DFT results

tetragonal TaO2(100)/cubic HfO2(111), lattice match 2 | r²SCAN+rVV10 | shortest distance across: 2.04 Å | interface dipole: 0.379 eV
fcc Cu(100)/cubic CsPbF3(100) | r²SCAN+rVV10 | shortest distance across: 2.67 Å | interface dipole: 0.94 eV
Pm-3m MgAg(100) on I41md NbP(001) | r²SCAN+rVV10 | shortest distance across: 2.78 Å | contact potential: -0.0404 eV
tetragonal BaTiO3(100)/tetragonal BaCu2O2(001) | r²SCAN+rVV10 | shortest distance across: 1.89 Å
hexagonal V2AlC(0001)/tetragonal Cu2CdSiTe4(001) | r²SCAN+rVV10 | shortest distance across: 2.53 Å | interface dipole: 0.252 eV
body-centered cubic Mo(110)/zinc-blende BN(110) | r²SCAN+rVV10 | shortest distance across: 2.10 Å | interface dipole: -0.393 eV
B1 MgO(100)/SiO2(001) (I-42d) | r²SCAN+rVV10 | shortest distance across: 1.64 Å | interface dipole: -3.58 eV
hexagonal Zr(0001)/orthorhombic LaYO3(100) | r²SCAN+rVV10 | shortest distance across: 2.06 Å | interface dipole: 2.59 eV
CsCl-type HoRh(110)/cubic ZnS(110) | r²SCAN+rVV10 | shortest distance across: 2.39 Å | interface dipole: -0.756 eV
hexagonal C(0001)/cubic ZnS(110) | r²SCAN+rVV10 | shortest distance across: 3.35 Å | interface dipole: -0.242 eV
trigonal SiO2(10-10)/rhombohedral NaN3(01-12) | r²SCAN+rVV10 | shortest distance across: 1.75 Å
tetragonal Mn2Au(001)/orthorhombic BaCl2(100) | r²SCAN+rVV10 | shortest distance across: 2.48 Å | interface dipole: 0.34 eV
tetragonal NbP(001)/hexagonal GaN(10-10) | r²SCAN+rVV10 | shortest distance across: 2.08 Å
A15 Nb3Au(111)/α-GaGeTe(0001) | r²SCAN+rVV10 | shortest distance across: 2.84 Å | interface dipole: -0.76 eV
tetragonal BaHfN2(001)/cubic Si(100) | r²SCAN+rVV10 | shortest distance across: 1.71 Å | interface dipole: -2.74 eV
orthorhombic Nb3B4(001)/cubic BP(110) | r²SCAN+rVV10 | shortest distance across: 2.23 Å | interface dipole: -1.63 eV
face-centered cubic Pt(100)/cubic GaSb(100) | r²SCAN+rVV10 | shortest distance across: 2.44 Å | interface dipole: 0.756 eV
Cmcm ZrSi2(010) on Im-3 IrAs3(100) | r²SCAN+rVV10 | shortest distance across: 2.32 Å | interface dipole: -1.63 eV
P4/nmm HfSiS(001) on Fm-3m HfO2(110) | r²SCAN+rVV10 | shortest distance across: 2.72 Å | interface dipole: 0.119 eV
hexagonal Ru(0001)/hexagonal MoSe2(0001) | r²SCAN+rVV10 | shortest distance across: 2.48 Å | interface dipole: 0.44 eV
tetragonal TiH2(101)/tetragonal HgI2(001) | r²SCAN+rVV10 | shortest distance across: 2.89 Å | interface dipole: -0.33 eV
hexagonal MoP(10-10)/cubic In2O3(100) | r²SCAN+rVV10 | shortest distance across: 1.57 Å | interface dipole: -0.32 eV
cubic IrP3(100)/tetragonal AlInAs2(001) [zincblende (100)] | r²SCAN+rVV10 | shortest distance across: 2.31 Å
face-centered cubic Th(100)/tetragonal Zr3GeO8(001) | r²SCAN+rVV10 | shortest distance across: 2.37 Å | interface dipole: -0.93 eV
cubic CoSi(110)/bixbyite Dy2O3(110) | r²SCAN+rVV10 | shortest distance across: 1.68 Å | interface dipole: 2.87 eV
I-42d CuInTe2(001) on F-43m CdSe(100), fit 2 | r²SCAN+rVV10 | shortest distance across: 2.41 Å
Pm-3n V3Sn(111) on Fm-3m CaF2(111) | r²SCAN+rVV10 | shortest distance across: 2.04 Å | interface dipole: 1.39 eV
Fe2P-type Pd2Si(11-21)/tetragonal Li2CN2(101) | r²SCAN+rVV10 | shortest distance across: 1.95 Å | interface dipole: 2.60 eV
cubic Si(111)/SiO2(100) (P41212), lattice match 2 | r²SCAN+rVV10 | shortest distance across: 1.66 Å
Fm-3m NdS(100) on Pnma GeSe(001) | r²SCAN+rVV10 | shortest distance across: 2.90 Å | interface dipole: -1.82 eV
P4/nmm CuMnAs(100) on R-3m Ba3Nb2O8(01-12) | r²SCAN+rVV10 | shortest distance across: 2.00 Å | interface dipole: 1.96 eV
α-Co2Si(100)/cubic In2O3(100) | r²SCAN+rVV10 | shortest distance across: 1.77 Å